Simulation summary

Within r2SCAN+U shifted to the HSE06 gap, MnCr(PO4)2 (P21/m) is found to have a refractive index at 589 nm (at 32° from a) of 1.84, a refractive index at 589 nm (along b) of 1.89 and a refractive index at 589 nm (at 34° from c) of 2.06. CmTaO4 (C2/c, no. 15) was studied in r2SCAN shifted to the HSE06 gap, where its refractive index at 589 nm (along b) equals 2.08, its refractive index at 589 nm (at 55° from a) equals 2.09 and its refractive index at 589 nm (at 15° from c) equals 2.16. Within r2SCAN+rVV10 shifted to the HSE06 gap, Cs2LiInCl6 (R-3m, no. 166) is found to have a refractive index at 589 nm (across c) of 1.76 and a refractive index at 589 nm (along c) of 1.77. Within r2SCAN+U shifted to the HSE06 gap, CaNi2O3(O2) (Pmmn, no. 59) is found to have a refractive index at 589 nm (along a) of 3.50, a refractive index at 589 nm (along b) of 2.70 and a refractive index at 589 nm (along c) of 2.10. Sr14Nb6O29 (P1, no. 1) was studied in r2SCAN shifted to the HSE06 gap, where its refractive index at 589 nm (at 61° from c) equals 1.95, its refractive index at 589 nm (at 30° from b) equals 1.96 and its refractive index at 589 nm (at 29° from c) equals 1.97. Rb3K2AuP2 (R-3m) was studied in r2SCAN+rVV10 shifted to the HSE06 gap, where its refractive index at 589 nm (across c) equals 2.59 and its refractive index at 589 nm (along c) equals 3.50. Rb2BiNpSe4 (P2/m, no. 10) was studied in r2SCAN+rVV10 shifted to the HSE06 gap, where its refractive index at 589 nm (perpendicular to the ab plane) equals 2.51, its refractive index at 589 nm (along a) equals 2.80 and its refractive index at 589 nm (along b) equals 2.91. Within r2SCAN shifted to the HSE06 gap, Ti2O(PO4)2 (P-1, no. 2) is found to have a refractive index at 589 nm (at 17° from c) of 1.74, a refractive index at 589 nm (at 26° from a) of 1.75 and a refractive index at 589 nm (at 32° from b) of 1.84. Li3DyHo2Te6 (C2/m, no. 12) was studied in r2SCAN+rVV10 shifted to the HSE06 gap, where its refractive index at 589 nm (perpendicular to the ab plane) equals 2.96, its refractive index at 589 nm (along b) equals 3.23 and its refractive index at 589 nm (along a) equals 3.23. Within r2SCAN shifted to the HSE06 gap, RbLi3Se2 (C2/m) is found to have a refractive index at 589 nm (nearly perpendicular to the bc plane) of 2.05, a refractive index at 589 nm (along b) of 2.05 and a refractive index at 589 nm (at 3° from c) of 2.07. Within r2SCAN+rVV10 shifted to the HSE06 gap, ordered Rb1.5Na0.5AuP (Pm, no. 6) is found to have a refractive index at 589 nm (at 31° from a) of 2.58, a refractive index at 589 nm (at 46° from c) of 3.63 and a refractive index at 589 nm (along b) of 4.13. BaSrBiNbO6 (P222, no. 16) was studied in r2SCAN shifted to the HSE06 gap, where its refractive index at 589 nm (along a) equals 2.33, its refractive index at 589 nm (along b) equals 2.29 and its refractive index at 589 nm (along c) equals 2.32. KMnSbI6 (P312) was studied in r2SCAN+U+rVV10 shifted to the HSE06 gap, where its refractive index at 589 nm (across c) equals 2.55 and its refractive index at 589 nm (along c) equals 2.42. Within r2SCAN shifted to the HSE06 gap, Rb3Am(PO4)2 (P-3m1, no. 164) is found to have a refractive index at 589 nm (across c) of 1.62 and a refractive index at 589 nm (along c) of 1.61. Within r2SCAN+rVV10 shifted to the HSE06 gap, ordered Cs0.2K0.8I (Immm, no. 71) is found to have a refractive index at 589 nm (along a) of 1.75, a refractive index at 589 nm (along b) of 1.76 and a refractive index at 589 nm (along c) of 1.76. silver aluminum sulfide (R-3m, no. 166) was studied in r2SCAN shifted to the HSE06 gap, where its refractive index at 589 nm (across c) equals 2.56 and its refractive index at 589 nm (along c) equals 2.78. Experimentally, AgAlS2 (chalcopyrite, I-42d) has a refractive index of 2.3.